tetragonal germanium dioxide by HSE06 => volume of the unit cell (Z = 2) 55.62 Å³
FeAlGa (space group Fdd2) by LDA => volume of the unit cell (Z = 8) 295.3 Å³, volume per atom 12.31 Å³
Eu2Ni2Al3 (space group C2/m) by r2SCAN => volume of the unit cell (14 atoms) 271.2 Å³, volume per atom 19.37 Å³
CrMnRuSn (space group F-43m, cubic) by r2SCAN => volume of the unit cell (Z = 4) 246.7 Å³
ScGa3InN5 (space group Imm2) by SevenNet-0 (machine-learned potential) => volume of the unit cell (20 atoms) 219.1 Å³, volume per atom 10.95 Å³
Zr4Ti4Ag3Au (space group I4mm) by SevenNet-l3i5 (machine-learned potential) => volume of the unit cell (Z = 2) 465.5 Å³
Tl<sub>5</sub>CuO<sub>2</sub>Te (space group P4/mmm, tetragonal) by PBEsol => volume of the unit cell (9 atoms) 245.1 Å³
A7 phosphorus by LDA => volume of the unit cell (hexagonal axes, 6 atoms) 90.05 Å³, volume per atom 15.01 Å³
nickel(II) hexafluoroantimonate (space group P-1, triclinic) by rev-vdW-DF2 => volume of the unit cell (Z = 1) 196.0 Å³
La<sub>5</sub>Sn<sub>3</sub> (space group P6<sub>3</sub>/mcm, hexagonal) by PET-OMAD-S (machine-learned potential) => volume of the unit cell (16 atoms) 515.8 Å³
CuScSnSe<sub>2</sub>S (space group Cmcm, orthorhombic) by r2SCAN => volume of the unit cell 501.1 Å³, number of atoms in the cell 24
GeBi<sub>2</sub>P<sub>2</sub>I<sub>2</sub> (space group R-3m, rhombohedral) by r2SCAN+rVV10 => volume of the unit cell (hexagonal axes) 597.6 Å³, number of atoms in the cell 21